When tetragonal ordered Ba₀.₇₅Ca₀.₂₅Se in P4/mmm, no. 123 is calculated with LDA, the isotropic shear modulus μ (Hill approximation) is 25.86 GPa, the Hill-averaged Young's modulus is 65.27 GPa, the C11 is 77.85 GPa, the C12 is 44.16 GPa and the C13 is 14.48 GPa.
We ran optPBE-vdW on a N atom occupying an O lattice site (site 2 of 5) in orthorhombic LuScHfO₅ in Cmc2₁, no. 36 (sublattice concentration 1/20) (remark: doubtful: it includes the strain energy of another functional's geometry) and found that its substitution energy E_sub is 5.66 eV.
We ran PBEsol on TiMn2In in P4/mmm (remark: doubtful) and found that its DOS within ~0.2 eV of E_F is 0.521 states/eV per atom, its Fermi-surface average of v_F is 2.276 10⁵ m/s, its spin polarisation of the electronic states near the Fermi level is -50.86 %, its largest atomic spin magnetic moment is 2.039 μ_B, its magnetocrystalline anisotropy energy (positive for an easy axis) is 0.053 meV/atom and its MCA energy density (+ easy axis, − easy plane) is 0.589 MJ/m³.
When SrPdPt2O6 in Cmmm is calculated with r2SCAN+SOC (remark: The undoped crystal's own electrons and holes change the coefficient by 10 μV/K or more up to 10¹⁸ per cm³ at 300 K, up to 10²⁰ at 600 K and up to 10²⁰ at 900 K, and the second set's often at heavier doping and lower temperature too. Those values hang on the gap, and on giving electrons and holes the same relaxation time. r2SCAN usually makes a gap too narrow. HSE06 gives these bands a gap of 1.67 eV), the undoped Seebeck coefficient at 300 K in the density-of-states scattering model is -319 uV/K, the undoped Seebeck coefficient at 600 K in the density-of-states scattering model is -200 uV/K and the undoped Seebeck coefficient at 900 K in the density-of-states scattering model is -149 uV/K.
When rhombohedral La₂Zr₃Zn₂ in R3m, no. 160 is calculated with r2SCAN, the reflectivity for light of wavelength 450 nm is 60 %, the reflectivity for light of wavelength 550 nm is 61 %, the reflectivity for light of wavelength 633 nm is 60 % and the reflectivity for light of wavelength 650 nm is 60 %.
We ran r2SCAN+rVV10 on V3WTe7Se in R3m and found that its average volume per atom is 25.2 A^3/atom.
When monoclinic nickel metasilicate (NiSiO₃) in C2/c, no. 15 (300 K) is calculated with r2SCAN+U, the median mean free path (MFP) of heat-conducting phonons is 18 nm, the median heat-carrier speed is 3.5 km/s and the median lifetime of the phonons responsible for heat conduction is 5.1 ps.
When monoclinic YTaF₈ in P2₁/c, no. 14 is calculated with r2SCAN+rVV10, the average volume per atom is 12.6 A^3/atom.
When orthorhombic CuAg₂Al₆ in Immm, no. 71 is calculated with r2SCAN, the interband ε_2 at 0.5 eV is 61, the interband ε_2 at 0.75 eV is 20, the interband ε_2 at 1 eV is 7.9, the interband ε_2 at 1.25 eV is 4.5, the interband ε_2 at 1.5 eV is 4.6 and the interband ε_2 at 2 eV is 7.9.
When cubic NbCo₂Ti in Fm3̄m, no. 225 is calculated with HSE06, the calculated E_g is 0.00 eV.
We ran r2SCAN+rVV10 on the 2D heterostructure PbI₂/PtO₂ and found that its binding energy between the layers is 11.49 meV Å⁻² and its interlayer distance d is 3.168 Å.
When Ca2AuAl7 in P-4m2 is calculated with r2SCAN, the average volume per atom is 20.5 A^3/atom.
When triclinic C₁₄H₁₄Fe₂O₈Se in P1̄, no. 2 is calculated with r2SCAN+rVV10, the average Fe Bader charge is 0.81 e, the average H Bader charge is 0.04 e, the average C Bader charge is 0.53 e, the average O Bader charge is -1.18 e and the average Se Bader charge is -0.10 e.
We ran r2SCAN+rVV10 on Cs4NaPu3Br12 in Im-3m and found that its average volume per atom is 38.8 A^3/atom.
When ZrO2 in P4/n is calculated with r2SCAN (remark: has imaginary modes; without LO-TO splitting), the highest phonon wavenumber at q = 0 (without LO–TO splitting) is 707 cm-1. As measured, ZrO2 (monoclinic, P21/c) has a highest zone-centre phonon of 757 cm⁻¹ (highest Raman-active mode, Raman spectroscopy).
We ran r2SCAN on a random substitutional alloy of V₁.₅Cr₁.₅S₄ in C2/m, no. 12 and found that its ΔH_f is -1.15 eV per atom.